First-principles data

| crystal | space group | theory | remark | total spin moment [μB per formula unit] |
|---|---|---|---|---|
| BaNdAlO4 | I4mm, No. 107 | r2SCAN meta-GGA | 4f moments left out | 0.00 |
| Tb2Ni2Sn | P4/mbm, No. 127 | PBEsol+SOC | other calculations of this phase find no net moment | 11.88 |
| Hg4S3 | Pm-3n | r2SCAN meta-GGA | - | 0.00 |
| Mg15HgTe8S8 | C2, No. 5 | HSEsol | - | 0.00 |
| Mg8CdMo15O32 | Cm, No. 8 | r2SCAN+U | - | 0.00 |
| AgMn2GaTe4 | I-42m, No. 121 | PBEsol+SOC | - | 0.00 |
| Cs2NiF6 | Fm-3m, No. 225 | r2SCAN+U | - | 0.00 |
| FeTi2O3Se | Cm, No. 8 | DFT (PBEsol) | another spin order may be lower | 1.98 |
| Cr2Rh6Pd | C2/m, No. 12 | r2SCAN meta-GGA | - | 2.8 |
| Cs2HfTe3 | Cmcm | r2SCAN+rVV10 | - | 0.00 |
| BaB2C2 | I4/mcm | r2SCAN meta-GGA | - | 0.00 |
| PuSi3 | P4/mmm | r2SCAN meta-GGA | - | 0.00 |
| chromatite (CaCrO4) | - | r2SCAN meta-GGA | - | 0.00 |
| LiMo2S4F | R3m, No. 160 | r2SCAN+rVV10 | - | 0.00 |
| Cu2InAlSe3S | P1 | r2SCAN meta-GGA | - | 0.00 |
| Fe5Pt3 | Im-3m | revTPSS | another spin order may be lower | 16.19 |
| La4NiHfTiN7 | P42mc | DFT (PBEsol) | - | 0.00 |
| Li2Cu2ZnTe3 | P63mc, No. 186 | r2SCAN meta-GGA | - | 0.00 |
| Rb2LiNbS4 | Fddd | r2SCAN+rVV10 | - | 0.00 |
| Nb19Ge5 | Pmmm, No. 47 | r2SCAN meta-GGA | - | 0.00 |
| Hf7B4C4 | Immm, No. 71 | r2SCAN meta-GGA | - | 0.00 |
| CoPt | I41/amd, No. 141 | DFT (PBEsol) | - | 2.17 |
| Ti3Al | P63/mmc, No. 194 | DFT (PBEsol) | - | 0.00 |
| LaMnSb2 | P4/nmm | r2SCAN meta-GGA | - | 0.00 |